Computed values

La2Sc2Si2B (#139) by r²SCAN → formation energy -0.62 eV/atom
Y2ScIr2 (#127) by r²SCAN → theoretical band gap with spin-orbit coupling 0.00 eV
MgHg3S4 (P-43m) by r2SCAN+rVV10 → electrons per atom (filled shells, Hg 5d) 10, band centre from the valence band top (filled shells, Hg 5d) -6.19 eV, electrons per atom (filled shells, S 3p) 5.1, band centre from the valence band top (filled shells, S 3p) -2.35 eV
VRh (Pmma), on the lattice of CrRh by PBEsol → density of states within about 0.2 eV of the Fermi level 1.253 states/eV per atom, mean Fermi velocity 3.062 10⁵ m/s
CsNiTiOF5 (#74) by r2SCAN+U → hole mass (along b) 2.1 m_e, hole mass (along a) 10 m_e
SnGe5C2 (#35), external pressure of 4 GPa by r²SCAN → lowest optical phonon at the zone centre (negative if imaginary) 82.21 cm⁻¹
Ni9Ge2As (#123) by r²SCAN → permittivity at 633 nm (ε1) -17, permittivity at 633 nm (ε2) 28
Ca2CoZnO2Se2 (#156) by PBEsol (remark: not the ground state) → lowest optical phonon at the zone centre (negative if imaginary) 56.60 cm⁻¹
Pt6AgSb (#225) by r²SCAN → interband ε2 (0.5 eV) 48, interband ε2 (0.75 eV) 55, interband ε2 (1 eV) 53, interband ε2 (1.25 eV) 41, interband ε2 (1.5 eV) 37, interband ε2 (2 eV) 25
Hf2IrZn (Fm-3m) by r²SCAN → net magnetic moment 0.00 μB/atom
SnSi7N10 (#7) by r²SCAN → energy above hull 101 meV/atom, cohesive energy 5.72 eV/atom, density 3.53 g/cm³, formation energy with spin-orbit coupling -1.062 eV/atom
PtCu6 (R-3m) by r²SCAN → nearest neighbours (Cu–Cu) 2.40 Å, nearest neighbours (Pt–Cu) 2.53 Å